We ran r²SCAN+rVV10 on SrLa2Bi9 (P4/mmm, No. 123) and found that its convex hull distance ΔE_hull is 27 meV atom⁻¹, its atomization energy per atom is 3.37 eV per atom, its D(E_F) is 0.55 per eV per atom, its bare electronic specific heat coefficient γ is 15.5 mJ/(mol K²), its calculated density is 10 g/cm3 and its E_form (SOC) is -0.588 eV per atom.
We ran r²SCAN+rVV10 on Cs3Ru2OCl10 (I4/mmm) and found that its convex hull distance ΔE_hull is 17 meV atom⁻¹, its atomization energy per atom is 3.46 eV per atom, its D(E_F) is 0.48 per eV per atom, its bare electronic specific heat coefficient γ is 18.2 mJ/(mol K²) and its calculated density is 3.48 g/cm3.
When Hf3Ti4As4 (Immm, No. 71) is calculated with r²SCAN, the convex hull distance ΔE_hull is 97 meV atom⁻¹, the atomization energy per atom is 5.40 eV per atom, the D(E_F) is 0.49 per eV per atom, the bare electronic specific heat coefficient γ is 12.8 mJ/(mol K²), the calculated density is 8.86 g/cm3 and the E_form (SOC) is -0.918 eV per atom.
When Ba2GaGeN (P21/m, No. 11) is calculated with r²SCAN+rVV10, the phonon contribution to the entropy (T = 50 K) is 28.0 J/(mol K), the phonon contribution to the entropy (T = 100 K) is 75.0 J/(mol K), the phonon contribution to the entropy (T = 200 K) is 143.0 J/(mol K), the phonon contribution to the entropy (T = 298 K) is 188.0 J/(mol K), the phonon contribution to the entropy (T = 600 K) is 271.5 J/(mol K) and the phonon contribution to the entropy (T = 1000 K) is 334.5 J/(mol K).
When La3YNi4 (Pmm2, No. 25) is calculated with r²SCAN, the convex hull distance ΔE_hull is 8 meV atom⁻¹, the atomization energy per atom is 4.60 eV per atom, the D(E_F) is 0.73 per eV per atom, the bare electronic specific heat coefficient γ is 13.76 mJ/(mol K²) and the calculated density is 6.98 g/cm3.
When SrYGe3 (Cmcm, No. 63) is calculated with r²SCAN, the convex hull distance ΔE_hull is 49 meV atom⁻¹, the atomization energy per atom is 4.20 eV per atom, the D(E_F) is 0.43 per eV per atom, the bare electronic specific heat coefficient γ is 5.10 mJ/(mol K²) and the calculated density is 5.33 g/cm3.
We ran r²SCAN on MgGa3 (Pm-3m, No. 221) and found that its lowest optical-branch frequency at the BZ center (negative for an imaginary mode) is 96.48 cm-1, its isotropically averaged linear thermal expansion coefficient (TEC) at 300 K is 27.22 ppm/°C, its mode-averaged Grüneisen parameter at T = 300 K is 2.145, its isobaric heat capacity C_p at T = 300 K is 102.28 J/(mol K) and its S at 298.15 K is 164.32 J/(mol K).
When Dy3Rh4Ge13 (Pm-3n, No. 223) is calculated with r²SCAN, the convex hull distance ΔE_hull is 73 meV atom⁻¹, the D(E_F) is 0.27 per eV per atom, the bare electronic specific heat coefficient γ is 12.8 mJ/(mol K²) and the calculated density is 8.53 g/cm3.
When amorphous silicon boron zinc calcium oxide (Si0.54B0.27Zn0.14Ca0.05O1.675) is calculated with r²SCAN+rVV10 (remark: a learned potential made the glass), the vibrational entropy (300 K) is 1.88 k_B per atom and the phonon zero-point energy is 104 meV atom⁻¹.
We ran r²SCAN+rVV10 on amorphous indium tin germanium oxide (In0.39Sn0.39Ge0.22O1.805) (remark: a learned potential made the glass) and found that its vibrational entropy (300 K) is 2.42 k_B per atom and its phonon zero-point energy is 68.5 meV atom⁻¹.
We ran r²SCAN on HfCuSiAs (P4/nmm, No. 129) and found that its C_V,m at 50 K is 24.0 J/(mol K), its C_V,m at 100 K is 57.6 J/(mol K), its C_V,m at 200 K is 84.4 J/(mol K), its C_V,m at 298 K is 92.4 J/(mol K), its C_V,m at 600 K is 98.0 J/(mol K) and its C_V,m at 1000 K is 99.2 J/(mol K).
We ran r²SCAN on NiPd2Cu (Fm-3m) and found that its convex hull distance ΔE_hull is 45 meV atom⁻¹, its atomization energy per atom is 4.21 eV per atom, its D(E_F) is 0.91 per eV per atom, its bare electronic specific heat coefficient γ is 8.60 mJ/(mol K²) and its calculated density is 10.62 g/cm3.
When Ti6SiC4 (P63/mmc) (double counting: fixed, bands: r2scan, kelvin: 600) is calculated with r²SCAN+DMFT at 600 K with a fixed double counting, the relative DMFT spectral weight of the magnetic ions at the poorer gap edge (taken as 0 for no gap or a gap set by a wide band) is 0.00 % and the electronic heat capacity coefficient by DMFT is 11.4 mJ/(mol K²).
We ran r²SCAN on CuBi with Zn on 6 of 12 Cu sites (remark: it fails the test of stability) and found that its relative formation volume is -6.62 %, its formation enthalpy is 0.1013 eV/atom and its energy relative to competing phases is 0.16 eV/atom.
We ran r²SCAN on AlBC (P-6m2, No. 187) and found that its convex hull distance ΔE_hull is 146 meV atom⁻¹, its atomization energy per atom is 5.84 eV per atom, its D(E_F) is 0.11 per eV per atom, its bare electronic specific heat coefficient γ is 0.78 mJ/(mol K²) and its calculated density is 2.88 g/cm3.
We ran r²SCAN on NbMnFeGe (F-43m) and found that its convex hull distance ΔE_hull is 267 meV atom⁻¹, its atomization energy per atom is 4.61 eV per atom, its D(E_F) is 0.38 per eV per atom, its bare electronic specific heat coefficient γ is 3.56 mJ/(mol K²) and its calculated density is 8.40 g/cm3.
We ran r²SCAN on YRh4Si2 (Pnma, No. 62) and found that its convex hull distance ΔE_hull is 8 meV atom⁻¹, its atomization energy per atom is 6.03 eV per atom, its D(E_F) is 0.35 per eV per atom, its bare electronic specific heat coefficient γ is 5.81 mJ/(mol K²) and its calculated density is 8.93 g/cm3.
When Zr2Ti2C3 (C2/m, No. 12) is calculated with PBEsol+DMFT, the γ_el is 7.301 mJ/(mol K²).
When amorphous In72Zn28 oxide is calculated with r²SCAN+rVV10 (remark: a learned potential made the glass), the vibrational entropy (300 K) is 2.78 k_B per atom and the phonon zero-point energy is 58.6 meV atom⁻¹.
When Bi2Se3 (R-3m) is measured, the standard entropy is 57.3 cal/(mol K) (298 K). We ran r²SCAN+rVV10 on Bi2Se3 (P21/m, No. 11) and found that its phonon contribution to the entropy (T = 50 K) is 48.0 J/(mol K), its phonon contribution to the entropy (T = 100 K) is 108.0 J/(mol K), its phonon contribution to the entropy (T = 200 K) is 186.0 J/(mol K), its phonon contribution to the entropy (T = 298 K) is 234.0 J/(mol K), its phonon contribution to the entropy (T = 600 K) is 320.0 J/(mol K) and its phonon contribution to the entropy (T = 1000 K) is 383.5 J/(mol K).
When LaPtZnGe2 (P4/nmm, No. 129) is calculated with r²SCAN, the convex hull distance ΔE_hull is 0.0 meV atom⁻¹, the atomization energy per atom is 4.62 eV per atom, the D(E_F) is 0.29 per eV per atom, the bare electronic specific heat coefficient γ is 3.40 mJ/(mol K²), the calculated density is 9.16 g/cm3 and the E_form (SOC) is -0.840 eV per atom.
When Hf2NbGe (P4/mmm, No. 123) is calculated with r²SCAN, the convex hull distance ΔE_hull is 174 meV atom⁻¹, the atomization energy per atom is 6.12 eV per atom, the D(E_F) is 0.74 per eV per atom, the bare electronic specific heat coefficient γ is 7.04 mJ/(mol K²), the calculated density is 11.47 g/cm3 and the E_form (SOC) is -0.367 eV per atom.
We ran PET-MAD, harmonic, on a structure that the potential relaxed and DFT didn't on ZnSn2SiO5 (P21, No. 4) and found that its upper-to-lower edge frequency ratio of the lowest phonon band gap (machine-learning potential, 1 if no gap) is 1.18, its ZPE (MLIP) is 66.4 meV atom⁻¹ and its vibrational entropy at 298 K by a learned potential is 210.6 J/(mol K).
When LaNiCu2 (Cmcm, No. 63) is calculated with r²SCAN, the convex hull distance ΔE_hull is 31 meV atom⁻¹, the atomization energy per atom is 4.27 eV per atom, the D(E_F) is 0.51 per eV per atom, the bare electronic specific heat coefficient γ is 4.80 mJ/(mol K²) and the calculated density is 7.80 g/cm3.